DFT results

[r2SCAN+rVV10] Cs3La2TbSe6 (C2/m): unit-cell volume (24 atoms) = 828.5 Å³
[r2SCAN+rVV10] Cd2GeSe4 (I-42m): cell volume V = 390.7 Å³, number of formula units Z = 2
[SCAN+rVV10] NbS2 (C2/m): volume of the unit cell (Z = 2) = 116.4 Å³, volume per atom = 19.39 Å³
[HSE06] FrNbN2 (Fd-3m): volume of the conventional unit cell (Z = 8) = 702.6 Å³
[r2SCAN] IrPt4 (R-3m): cell volume V (hexagonal axes) = 226.1 Å³, number of formula units Z = 3
[PBE] silver(I) carbonate (Ag2CO3) (C2/c): volume of the unit cell (24 atoms) = 364.7 Å³
[LDA] ordered Cd0.5Hg0.5MnTe2 (P3m1) (remark: not the ground state): unit-cell volume = 254.1 Å³, number of atoms in the cell = 8
[r2SCAN] KIn(SeO3)2 (Pnma): unit cell volume = 621.6 Å³, number of atoms in the cell = 40
[r2SCAN] ordered In0.6Ga0.2Al0.2P0.8As0.2 (Cm): unit cell volume = 477.8 Å³, number of atoms in the cell = 20
[LDA] dititanium nitride (Ti2N) (Pmmn): unit-cell volume = 71.58 Å³, number of formula units Z = 2
[r2SCAN] Pb2Sn2S3Te (Pmmm): cell volume V = 220.8 Å³, number of formula units Z = 1
[r2SCAN] In2GaAl2N5 (I-4m2): unit cell volume = 250.1 Å³, number of formula units Z = 2, volume per atom = 12.51 Å³
[r2SCAN] Zr3O (R-3c): cell volume V (hexagonal axes, 24 atoms) = 431.8 Å³
[r2SCAN] Ca2CdO3 (C2/m): volume of the unit cell = 323.3 Å³, number of formula units Z = 4
[PBEsol] FeCoSi4 (R-3m): unit cell volume (hexagonal axes) = 226.8 Å³, number of atoms in the cell = 18
[r2SCAN] PrRh6Ge4 (P-6m2): cell volume V (Z = 1) = 172.2 Å³, volume per atom = 15.65 Å³
[CAM-B3LYP] CsCa2TaO5 (Immm): volume of the conventional unit cell = 272.4 Å³, number of atoms in the cell = 18
[PBE] FeCo2 (P-3m1): volume of the unit cell = 33.94 Å³, number of formula units Z = 1
[PBEsol] ordered Mg0.5Cd0.5Te0.25Se0.75 (Fmm2): volume of the unit cell (32 atoms) = 916.5 Å³, volume per atom = 28.64 Å³
[optB88-vdW] ordered CuS0.6Se0.4 (R3m): volume of the unit cell (hexagonal axes) = 582.0 Å³, number of atoms in the cell = 30
[r2SCAN] Hf2MoRe3 (R-3m): unit cell volume (hexagonal axes) = 311.4 Å³, number of atoms in the cell = 18
[r2SCAN] kesterite Ag2ZnGeS4 (I-4): volume of the unit cell = 343.6 Å³, number of formula units Z = 2
[SG4] ordered Ba0.5Sr0.5O (P4/mmm): unit-cell volume (4 atoms) = 75.82 Å³
[r2SCAN] Cs3AuIn6 (Pm-3m): volume of the conventional unit cell = 388.8 Å³, number of atoms in the cell = 10
[r2SCAN+U] MgW9O24 (R3): unit cell volume (hexagonal axes, 102 atoms) = 1920 Å³
[r2SCAN+D3(BJ)-ATM] C8H14O6S2 (P-1): volume of the unit cell = 272.4 Å³, number of formula units Z = 1, volume per atom = 9.080 Å³
[r2SCAN] Rh2CoGa (P4/mmm): cell volume (4 atoms) = 52.64 Å³
[rVV10] ScBiO2I2 (P4mm): conventional cell volume (Z = 1) = 140.3 Å³
[r2SCAN+D3(BJ)] NbSnReWS8 (Pmm2): volume of the unit cell (Z = 1) = 233.7 Å³
[SevenNet-l3i5 (machine-learned potential)] MnFe2PdNi2 (Cm): volume of the unit cell = 150.6 Å³, number of formula units Z = 2
[PBE] Tl2PbSnI6 (P4/mmm): unit cell volume = 499.1 Å³, number of formula units Z = 1
[r2SCAN] TiTa2V2C4As (P63/mmc): cell volume V (Z = 2) = 224.4 Å³